Calculated properties

We ran r²SCAN on ZrBiSe (C2/m, no. 12) and found that its conventional cell volume (Z = 4) is 301.0 Å³.
We ran PET-OMAD-S (machine-learned potential) on Ti2TaCu6 (P6/mmm, no. 191) and found that its conventional cell volume is 116.9 Å³ and its number of formula units Z is 1.
When MgSc2WTe6 (P-1, no. 2) is calculated with r2SCAN+rVV10, the conventional cell volume is 2315 Å³ and the number of formula units Z is 8.
We ran r2SCAN+U on NiInO3 (Pnma, no. 62) and found that its conventional cell volume (20 atoms) is 203.2 Å³.
We ran HSE on C15 ScAl2 (Fd-3m) and found that its conventional cell volume (24 atoms) is 433.4 Å³.
When Ni8Li (I4/mmm) is calculated with r2SCAN+rVV10, the conventional cell volume (Z = 2) is 187.8 Å³ and the volume per atom is 10.43 Å³.
We ran DFT-LDA on Hf2B3 (Cmcm, no. 63) and found that its conventional cell volume (Z = 4) is 212.6 Å³.
When Ir2AuZn4 (Cmmm, no. 65) is calculated with r²SCAN, the conventional cell volume (Z = 2) is 214.6 Å³.
When Ba6SrI14 (R-3) is calculated with r²SCAN, the conventional cell volume (hexagonal axes) is 2984 Å³, the number of formula units Z is 3 and the volume per atom is 47.37 Å³.
We ran r²SCAN on Li4Nb4SO7 (Cm, no. 8) and found that its conventional cell volume is 332.2 Å³ and its number of formula units Z is 2.
When Ga3BP4 (Amm2, no. 38) is calculated with GGA-PBEsol, the conventional cell volume (Z = 2) is 300.4 Å³.
When Ca2AlC4 (I4/mmm) is calculated with SevenNet-0 (machine-learned potential), the conventional cell volume is 207.8 Å³ and the number of formula units Z is 2.
We ran r2SCAN+SOC on ScAgIn (Pm) and found that its conventional cell volume is 62.55 Å³ and its number of atoms in the cell is 3.
We ran r2SCAN+rVV10 on Ca3RhBi3 (Immm, no. 71) and found that its conventional cell volume is 1599 Å³ and its number of formula units Z is 8.
When Pb2HgSSe2 (P3m1, no. 156) is calculated with SevenNet-0 (machine-learned potential), the conventional cell volume is 212.4 Å³, the number of formula units Z is 1 and the volume per atom is 35.40 Å³.
When GaAl2P2Sb (Cm, no. 8) is calculated with GGA-PBEsol, the conventional cell volume (12 atoms) is 274.5 Å³ and the volume per atom is 22.88 Å³.
We ran PET-OMAD-S (machine-learned potential) on TiRuAl2 (F-43m, no. 216) and found that its conventional cell volume is 228.2 Å³ and its number of formula units Z is 4.
We ran HSE on K2SrO2 (Pbcn, no. 60) and found that its conventional cell volume is 439.8 Å³, its number of atoms in the cell is 20 and its volume per atom is 21.99 Å³.
We ran optB88-vdW on ScGaN2 (P4/mmm) and found that its conventional cell volume is 42.99 Å³ and its number of formula units Z is 1.
When RbLiBi2Se4 (Cmcm, no. 63) is calculated with r2SCAN+rVV10, the conventional cell volume is 902.7 Å³ and the number of atoms in the cell is 32.
When Hf2ZrSiO8 (Cmmm) is calculated with r²SCAN, the conventional cell volume (24 atoms) is 270.2 Å³.
When Eu2SiO4 (P21/c) is calculated with r²SCAN, the conventional cell volume is 387.2 Å³, the number of atoms in the cell is 28 and the volume per atom is 13.83 Å³.
When YIn3Ge4O14 (R-3m, no. 166) is calculated with MACE-MPA-0 (machine-learned potential), the conventional cell volume (hexagonal axes, 66 atoms) is 732.7 Å³ and the volume per atom is 11.10 Å³.
When KO8 (I4mm, no. 107) is calculated with mBEEF, the conventional cell volume (18 atoms) is 285.3 Å³.
When Sb2(PO4)2(P2O7) (P-3, no. 147) is calculated with r2SCAN+rVV10, the conventional cell volume (21 atoms) is 264.6 Å³.
When PrPtPdIn (P63mc, no. 186) is calculated with MACE-MPA-0 (machine-learned potential), the conventional cell volume (8 atoms) is 175.7 Å³.
When Gd2NpO6 (Immm, no. 71) is calculated with r²SCAN, the conventional cell volume (18 atoms) is 231.7 Å³.
We ran SevenNet-l3i5 (machine-learned potential) on PbZn5Te6 (P3m1, no. 156) and found that its conventional cell volume (Z = 1) is 382.8 Å³ and its volume per atom is 31.90 Å³.
We ran OFR2 on PtAuIn (Imma, no. 74) and found that its conventional cell volume is 248.4 Å³ and its number of atoms in the cell is 12.
When Mn2FePb3 (Cmmm) is calculated with DFT-LDA, the conventional cell volume (Z = 2) is 221.3 Å³ and the volume per atom is 18.44 Å³.
We ran GGA-PBEsol on CdZn3W4O16 (P2, no. 3) and found that its conventional cell volume is 271.2 Å³ and its number of formula units Z is 1.
When InGaN2 (P-4m2, no. 115) is calculated with SevenNet-0 (machine-learned potential), the conventional cell volume is 55.34 Å³ and the number of formula units Z is 1.